Simulation summary

We ran r2SCAN on CoFeMn (#107) and found that its conventional cell volume (Z = 2) is 73.26 Å³.

We ran r2SCAN+rVV10 on HgBi2O4 (#12) and found that its conventional cell volume is 237.2 Å³ and its number of atoms in the cell is 14.

When Al3B2Sb5 (R3m) is calculated with PET-MAD-S 1.6 (machine-learned potential), the conventional cell volume (hexagonal axes) is 745.3 Å³, the number of atoms in the cell is 30 and the volume per atom is 24.84 Å³.

When SbAlPAs (R3m) is calculated with r2SCAN+rVV10, the conventional cell volume (hexagonal axes, 12 atoms) is 292.9 Å³.

We ran MACE-MPA-0 (machine-learned potential) on CsCl-type CoBe and found that its conventional cell volume is 17.31 Å³ and its number of atoms in the cell is 2.

When SiGeC2 (#157) is calculated with MACE-MPA-0+D3(BJ) (machine-learned potential), the conventional cell volume (12 atoms) is 138.0 Å³.

When HgCa2Sr (#63) is calculated with r2SCAN, the conventional cell volume is 609.4 Å³ and the number of formula units Z is 4.

When AlCsH2 (#63) is calculated with PBEsol, the conventional cell volume is 364.6 Å³ and the number of atoms in the cell is 16.

When red lead (Pb3O4) is calculated with HSE06+D3, the conventional cell volume is 502.3 Å³ and the number of atoms in the cell is 28.

When HgPbSe2 (#187) is calculated with PBE+D3(BJ), the conventional cell volume (8 atoms) is 270.2 Å³.

We ran MACE-MPA-0 (machine-learned potential) on Mo13Nb2Ta (#123) and found that its conventional cell volume (16 atoms) is 258.2 Å³.

When HgGaSTe (P-3m1) is calculated with r2SCAN+D3(BJ), the conventional cell volume is 203.2 Å³, the number of atoms in the cell is 8 and the volume per atom is 25.40 Å³.

When Pb2CN2BrCl (#8) is calculated with SG4, the conventional cell volume is 307.4 Å³, the number of atoms in the cell is 14 and the volume per atom is 21.95 Å³.

When Cu2YGeP (#107) is calculated with r2SCAN, the conventional cell volume is 159.3 Å³, the number of atoms in the cell is 10 and the volume per atom is 15.93 Å³.

When Cd4MgSe3Te2 (#160) is calculated with PET-OMat-S (machine-learned potential), the conventional cell volume (hexagonal axes) is 955.4 Å³ and the number of formula units Z is 3.

We ran r2SCAN on Zr6MnRu3Zn2O2 (R-3m) and found that its conventional cell volume (hexagonal axes, Z = 6) is 1308 Å³.

When W2MoB6 (#166) is calculated with r2SCAN, the conventional cell volume (hexagonal axes, 27 atoms) is 236.3 Å³.

When Nb3TaN4 (#25) is calculated with PET-OMAD-S (machine-learned potential), the conventional cell volume is 83.56 Å³, the number of formula units Z is 1 and the volume per atom is 10.45 Å³.

When AgAsSe2 (#166) is calculated with r2SCAN-L, the conventional cell volume (hexagonal axes) is 261.4 Å³, the number of atoms in the cell is 12 and the volume per atom is 21.78 Å³.

We ran r2SCAN on Mo26Sb (Im-3m) and found that its conventional cell volume is 852.1 Å³, its number of formula units Z is 2 and its volume per atom is 15.78 Å³.

When ZrNb3Pt8 (Immm) is calculated with r2SCAN, the conventional cell volume (Z = 2) is 396.9 Å³.

When Cu2Ge3O8 (#12) is calculated with r2SCAN+U, the conventional cell volume (26 atoms) is 267.8 Å³.

We ran r2SCAN on RaO2 (#139) and found that its conventional cell volume is 108.5 Å³ and its number of atoms in the cell is 6.

When Zn4TaHf (#216) is calculated with r2SCAN, the conventional cell volume is 367.7 Å³ and the number of formula units Z is 4.